rVV10 predicts that monoclinic Al2GaInSe3Te (Cm, monoclinic) has an enthalpy of formation of -0.54 eV/atom. r²SCAN+rVV10 predicts that orthorhombic Ba3Po4Sr (Cmmm, orthorhombic) has an enthalpy of formation of -1.83 eV/atom. DFT-r2SCAN predicts that orthorhombic B4Ca2Ir4Pt (Fmmm, orthorhombic) has an enthalpy of formation of -0.73 eV/atom. DFT-r2SCAN gives orthorhombic O7WY3 (C222_1, orthorhombic) an enthalpy of formation of -3.40 eV/atom. DFT-PBEsol predicts that rhombohedral Cl6MgNa2Sn (R3, rhombohedral) has an enthalpy of formation of -1.62 eV/atom. DFT-r2SCAN gives trigonal Cs3Nb5O14 (P31m, trigonal) an enthalpy of formation of -2.75 eV/atom. HSE06+D3 gives alpha-Fe2O3 (R-3c) an enthalpy of formation of -1.77 eV/atom. When Fe2O3 (R-3c) is measured, the formation enthalpy is -824.2 kJ/mol (α, 298 K). DFT-r2SCAN gives tetragonal Mg5Sc4Y (P4/mmm, tetragonal) an enthalpy of formation of -0.05 eV/atom. DFT-r2SCAN predicts that hexagonal CuPSr (P6_3/mmc, hexagonal) has an enthalpy of formation of -0.96 eV/atom. r²SCAN+rVV10 gives monoclinic bismuth telluride (C2/m, monoclinic) an enthalpy of formation of -0.20 eV/atom. Experiment gives Bi2Te3 (R-3m) a formation enthalpy of -78.2 kJ/mol. DFT-r2SCAN predicts that orthorhombic Cu4Sc3Si4 (Immm, orthorhombic) has an enthalpy of formation of -0.65 eV/atom. DFT-r2SCAN predicts that hexagonal PtS2V (P6_3/mmc, hexagonal) has an enthalpy of formation of -0.82 eV/atom. DFT-r2SCAN gives MoO3 (Pc) an enthalpy of formation of -2.05 eV/atom. In experiments on MoO3 (MoO3 type, Pnma), the formation enthalpy is -745.6 kJ/mol (298 K). r²SCAN+rVV10 predicts that tetragonal Br3Cs2O2Rb5 (I4/mmm, tetragonal) has an enthalpy of formation of -1.59 eV/atom. PET-OMat-S (machine-learned potential) gives K5LiSbAs (R3m) an enthalpy of formation of -0.40 eV/atom. DFT-PBEsol predicts that cubic AlF6Sc (Fm-3m, cubic) has an enthalpy of formation of -3.78 eV/atom.